DFT (r2SCAN) run on Ca5Au4Ga (space group P4/mmm, tetragonal) finished: bulk modulus = 53 GPa